At the r²SCAN level, Mg1 O6 Pd1 Pt2 [Cmmm, orthorhombic] shows a vibrational entropy (50 K) of 9 J/(mol K), a vibrational entropy (100 K) of 37 J/(mol K), a vibrational entropy (200 K) of 105 J/(mol K), a vibrational entropy (298 K) of 168 J/(mol K), a vibrational entropy (600 K) of 313 J/(mol K) and a vibrational entropy (1000 K) of 433 J/(mol K).

At the PBEsol+DMFT level, P2 Ta1 V1 [P3̄m1, trigonal] shows an electronic heat capacity coefficient γ of 7.060 mJ/(mol K²).

According to r²SCAN, Ni2 Sc3 Zn4 [C2/m, monoclinic] has an energy above hull of 53 meV/atom, a cohesive energy of 3.43 eV/atom, a states at Fermi level of 0.57 per eV per atom, an unenhanced Sommerfeld coefficient of 12.06 mJ/(mol K²) and a density of 5.96 g/cm³.

At the r2SCAN+rVV10 level, a-Si₀.₉₂₄C₀.₀₇₆:H (8 at.% H, mass density 2.114 g cm⁻³) (remark: a learned potential made the glass) shows a vibrational entropy at 300 K of 2.29 k_B per atom and a zero-point energy of 75.7 meV/atom.

According to r2SCAN+rVV10, Ba1 Cl5 Gd1 [C2/c, monoclinic] has an isochoric heat capacity (50 K) of 61.6 J/(mol K), an isochoric heat capacity (100 K) of 120.4 J/(mol K), an isochoric heat capacity (200 K) of 156.8 J/(mol K), an isochoric heat capacity (298 K) of 166.6 J/(mol K), an isochoric heat capacity (600 K) of 172.2 J/(mol K) and an isochoric heat capacity (1000 K) of 173.6 J/(mol K).

At the r2SCAN, quasi-harmonic to first order, at constant pressure, with the electrons' part, if any level, fcc Cu shows a heat capacity at constant pressure at 300 K by r2SCAN of 24.4 J/(mol K). Measurements on it find a heat capacity of 24.5 J/(mol K) (fcc, 293 K).

At the r²SCAN level, Ba5 In1 Pt2 [Immm, orthorhombic] shows an energy above hull of 80 meV/atom, a cohesive energy of 3.60 eV/atom, a states at Fermi level of 0.87 per eV per atom, an unenhanced Sommerfeld coefficient of 16.32 mJ/(mol K²), a density of 6.28 g/cm³ and a formation energy with spin-orbit coupling of -0.573 eV/atom.

At the r²SCAN level, Ag2 Rh1 Sr6 [P2₁/c, monoclinic] shows an energy above hull of 17 meV/atom, a cohesive energy of 2.64 eV/atom, a states at Fermi level of 0.58 per eV per atom, an unenhanced Sommerfeld coefficient of 12.33 mJ/(mol K²) and a density of 4.05 g/cm³.

According to r2SCAN+rVV10, a-Ga–Ge–Se–S (20 at.% Ga, 16 at.% Ge, 14 at.% Se and 50 at.% S) (remark: a learned potential made the glass) has a vibrational entropy at 300 K of 3.86 k_B per atom and a zero-point energy of 38.9 meV/atom.

According to r²SCAN, Au1 Nb2 [I4/mmm, tetragonal] has an energy above hull of 22 meV/atom, a cohesive energy of 5.57 eV/atom, a states at Fermi level of 0.57 per eV per atom, an unenhanced Sommerfeld coefficient of 4.05 mJ/(mol K²), a density of 12.01 g/cm³ and a formation energy with spin-orbit coupling of -0.171 eV/atom.

At the r²SCAN level, Ca3Mg4 [P63/m] shows an energy above hull of 97 meV/atom, a cohesive energy of 1.89 eV/atom, a states at Fermi level of 0.76 per eV per atom, an unenhanced Sommerfeld coefficient of 12.60 mJ/(mol K²) and a density of 1.69 g/cm³.

At the r2SCAN+U, quasi-harmonic to first order, at constant pressure, with the electrons' part, if any level, Mg2CoV2O8 [Cmce] shows a heat capacity at constant pressure at 300 K by r2SCAN+U of 238 J/(mol K).